Computed values

Crystal	Space group	Method	Result
NiZnP	P4/nmm	r2SCAN	unit cell volume (6 atoms) 78.06 Å³
BaMgAg$_{2}$In	I$\bar{4}$m2	N12	unit cell volume 261.3 Å³; number of formula units Z 2; volume per atom 26.13 Å³
IrCoSi$_{2}$	Pmn2$_{1}$	PBEsol	unit cell volume 101.5 Å³; number of atoms in the cell 8
NiSc$_{6}$S$_{5}$	C2/m	r2SCAN	unit cell volume 428.4 Å³; number of formula units Z 2
Li3PSeS3	Cm	PET-OMat-S+D3(BJ) (machine-learned potential)	unit cell volume 309.0 Å³; number of atoms in the cell 16
TaIr$_{2}$Ga	I4/mmm	r²SCAN+SOC	unit cell volume (Z = 2) 119.8 Å³
MgMoN$_{2}$	P$\bar{6}$m2	r2SCAN	unit cell volume (Z = 1) 39.24 Å³
CrBrCl$_{2}$	C2/m	r²SCAN+rVV10	unit cell volume 377.8 Å³; number of atoms in the cell 16
ordered Cs$_{0.5}$Rb$_{0.5}$LiSe	P4mm	PBEsol	unit cell volume 162.0 Å³; number of atoms in the cell 6
SnPtS$_{2}$Se$_{2}$	P2/m	PBE+D3(BJ)	unit cell volume (Z = 1) 129.7 Å³; volume per atom 21.61 Å³
FeCo$_{4}$Al$_{5}$	P4/mmm	SevenNet-0 (machine-learned potential)	unit cell volume (Z = 1) 116.5 Å³; volume per atom 11.65 Å³
RbBa$_{4}$Nb$_{11}$O$_{22}$	P4/mmm	r2SCAN	unit cell volume 539.6 Å³; number of atoms in the cell 38
BaZnPb3	Pm-3m	r2SCAN	unit cell volume (5 atoms) 167.2 Å³
PtPd2Cu	Cmcm	r2SCAN	unit cell volume (16 atoms) 228.2 Å³; volume per atom 14.26 Å³
Pt$_{4}$SiP	R$\bar{3}$m	r²SCAN+SOC	unit cell volume (hexagonal axes) 278.4 Å³; number of formula units Z 3
Ca5Pt2Bi	I4/mcm	r2SCAN	unit cell volume (Z = 4) 901.1 Å³
CGe$_{3}$Si$_{6}$	Imm2	PET-OMAD-S (machine-learned potential)	unit cell volume 374.3 Å³; number of atoms in the cell 20
K$_{3}$FeOs$_{2}$O$_{9}$	P$\bar{3}$m1	r²SCAN+U	unit cell volume 178.0 Å³; number of atoms in the cell 15; volume per atom 11.87 Å³
Al$_{3}$GaN$_{4}$	P$\bar{4}$3m	PBEsol	unit cell volume 85.57 Å³; number of formula units Z 1
rock-salt VC	Fm-3m	r2SCAN	unit cell volume 71.20 Å³; number of atoms in the cell 8
K$_{3}$WO$_{3}$F$_{3}$	I4mm	r²SCAN+rVV10	unit cell volume 350.6 Å³; number of formula units Z 2
AgCu$_{2}$AlS$_{4}$	I$\bar{4}$2m	PBEsol	unit cell volume (Z = 2) 299.2 Å³; volume per atom 18.70 Å³
GaAl$_{2}$P$_{2}$Sb	I$\bar{4}$m2	PBEsol	unit cell volume (12 atoms) 275.3 Å³
Zr2NbTaN4	Pmm2	r²SCAN+rVV10	unit cell volume 90.58 Å³; number of atoms in the cell 8; volume per atom 11.32 Å³
delafossite palladium cobalt oxide	-	vdW-DF-cx	unit cell volume (hexagonal axes, Z = 3) 121.9 Å³; volume per atom 10.16 Å³
CaGeP2O8	C2/m	SCAN+rVV10	unit cell volume 272.0 Å³; number of formula units Z 2
B20 RuGe	-	r2SCAN	unit cell volume (Z = 4) 114.6 Å³
L10 FeNi	P4/mmm	r²SCAN-L	unit cell volume 22.31 Å³; number of formula units Z 1
C12H18Cd2Cl4N6Te2	P-1	r²SCAN+D3(BJ)	unit cell volume 564.4 Å³; number of atoms in the cell 44
Ba$_{2}$LuBiO$_{6}$	C2/m	MACE-MPA-0 (machine-learned potential)	unit cell volume 318.6 Å³; number of atoms in the cell 20
MgGeO$_{2}$	Cmc2$_{1}$	rev-vdW-DF2	unit cell volume (16 atoms) 192.7 Å³
TaV$_{2}$Mo$_{3}$	Cmmm	PBEsol	unit cell volume (12 atoms) 178.0 Å³